Within DFT-HSE06, a (001)-oriented surface of tricalcium disilicate (Ca3Si2O7) (space group P21/c) (O-terminated, with Ca and SiO2 beneath, from the bulk band edges) is found to have a surface electron affinity (EA) of 0.75 eV. Within DFT-HSE06, the ordered Mg0.25Hg0.5Cd0.25S (001) surface (space group I-42m) (terminated by half a layer of Hg, with 2 S beneath, from the bulk band edges) is found to have a surface electron affinity (EA) of 4.65 eV. the SrBeAsH (11-20) surface (space group P3m1) (slab thickness = 7.9 Å) was studied in DFT-PBEsol, where its surface electron affinity (EA) equals 3.04 eV. the Gd(NO3)(OH)2 (001) surface (space group P21) (terminated by O (out of NO2), with NO (out of NO2) and O beneath, from the bulk band edges) was studied in r2SCAN+rVV10, where its surface electron affinity (EA) equals 4.84 eV. A (110)-oriented surface of strontium dioxide (SrO2) (space group I4/mmm) (SrO2-terminated, with SrO2 beneath, from the bulk band edges) was studied in DFT-r2SCAN, where its surface electron affinity (EA) equals 0.21 eV. Within r2SCAN+rVV10, the Ta2O3(SeO4)2 (0001) surface (space group R-3m) (O-terminated, with Se beneath, from the bulk band edges) is found to have a surface electron affinity (EA) of 6.16 eV. the Li2CaAg2As2 (10-11) surface (space group R-3m) (slab thickness = 11.2 Å) was studied in SCAN+rVV10, where its surface electron affinity (EA) equals 3.40 eV. Within r2SCAN+rVV10, the Ba5CrN5 (001) surface (space group C2/m) (Ba-terminated, with N beneath, from the bulk band edges) is found to have a surface electron affinity (EA) of 2.37 eV. the LiSrP3O9 (010) surface (space group P-1) (O-terminated, with O, O and P beneath, from the bulk band edges) was studied in DFT-HSE06, where its surface electron affinity (EA) equals 1.91 eV. Within r2SCAN+D3(BJ)-ATM, a sheet of ZrSnS3Se (space group Pmn21) (2 layers) (remark: doubtful) is found to have a surface electron affinity (EA) of 6.17 eV. Within DFT-HSE06, the (21-1) surface of Sb2S3 (space group P21/m) (ending in Sb2S3 over Sb2S3, from the bulk band edges) is found to have a surface electron affinity (EA) of 3.90 eV. Within DFT-HSE06, the C8H4ClN2OTl (001) surface (space group P21/c) (terminated by half a layer of H, with Cl beneath, from the bulk band edges) is found to have a surface electron affinity (EA) of 2.80 eV. the ordered CuBSe0.5S1.5 (11-1) surface (space group C2) (S-terminated, with B beneath, from the bulk band edges) was studied in DFT-HSE06, where its surface electron affinity (EA) equals 3.18 eV. Within DFT-HSE06, the calcite-type iron(III) borate (10-14) surface (space group R-3c) (O-terminated, with FeBO beneath, from the bulk band edges) is found to have a surface electron affinity (EA) of 4.91 eV. Within DFT-r2SCAN, a (101)-oriented surface of rubidium hexaiodopalladate(IV) (Rb2PdI6) (space group I4/m) (slab thickness = 19.0 Å) is found to have a surface electron affinity (EA) of 5.32 eV. A 2D form of BiSbSeTe2 was studied in r2SCAN+rVV10 (remark: doubtful), where its electron affinity (EA) equals 4.35 eV. Within DFT-HSE06, the (10-10) surface of BaBPO5 (space group P3121) (ending in half a plane of O over half a plane of O and BaP, from the bulk band edges) is found to have a surface electron affinity (EA) of 0.49 eV. the Co3Sb4O6F6 (10-11) surface (space group R3) (Sb-terminated, with O (out of OF) and OF beneath, from the bulk band edges) was studied in r2SCAN+U, where its surface electron affinity (EA) equals 2.78 eV. the CdAl4O7 (111) surface (space group C2/c) (O-terminated, with Cd, Al and O beneath, from the bulk band edges) was studied in DFT-r2SCAN, where its surface electron affinity (EA) equals 3.76 eV. Within DFT-r2SCAN, the (110) surface of MgAl2S4 (space group Pnma) (ending in AlS4 over Mg, from the bulk band edges) is found to have a surface electron affinity (EA) of 3.96 eV. Within DFT-r2SCAN, the NaYTiO4 (100) surface (space group Pbcm) (Na-terminated, with O beneath, from the bulk band edges) is found to have a surface electron affinity (EA) of 2.08 eV. Within DFT-r2SCAN, the (001) surface of cotunnite-type CaH2 (space group Pnma) (ending in H over Ca, from the bulk band edges) is found to have a surface electron affinity (EA) of 1.34 eV. Within r2SCAN+rVV10, the Mg3MnO4 (100) surface (space group I4/mmm) (slab thickness = 8.5 Å) (remark: not the ground state) is found to have a surface electron affinity (EA) of 1.87 eV. Within rVV10, a 2D form of arsenious oxide (As2O3) (space group P21) (1-layer) is found to have a surface electron affinity (EA) of 2.64 eV. Within DFT-r2SCAN, a (111)-oriented surface of Cs3U2O6(PO4) (space group C2/c) (O-terminated, with 0.5 Cs (out of CsO) and O beneath, from the bulk band edges) is found to have a surface electron affinity (EA) of 3.13 eV. Within DFT-HSE06, the Zn3GaAlSe6 (11-20) surface (space group R3) (terminated by Se (out of Zn2Se3), with Zn beneath, from the bulk band edges) is found to have a surface electron affinity (EA) of 3.76 eV. the IrPTe (001) surface (space group Pbca) (slab thickness = 6.1 Å) was studied in rev-vdW-DF2, where its surface electron affinity (EA) equals 4.47 eV. the CaNiH3BP2O10 (10-1) surface (space group C2/c) (terminated by O (out of 3 O), with PO, H, 2 O (out of 3 O) and O beneath, from the bulk band edges) was studied in DFT-HSE06, where its surface electron affinity (EA) equals 4.05 eV. Within DFT-HSE06, a (100)-oriented surface of barium zinc oxysulfide (BaZnOS) (space group Cmcm) (BaZnOS-terminated, with BaZnOS beneath, from the bulk band edges) is found to have a surface electron affinity (EA) of 1.55 eV. the CsGaP (100) surface (space group Immm) (slab thickness = 7.7 Å) was studied in DFT (LDA), where its surface electron affinity (EA) equals 2.97 eV. the ordered Hf0.5Ti0.5O2 (010) surface (space group P-1) (O-terminated, with O and Ti beneath, from the bulk band edges) was studied in DFT-r2SCAN, where its surface electron affinity (EA) equals 4.28 eV. the Rb2H2Te (010) surface (space group C2/c) (slab thickness = 8.9 Å) was studied in SCAN+rVV10, where its surface electron affinity (EA) equals 1.06 eV.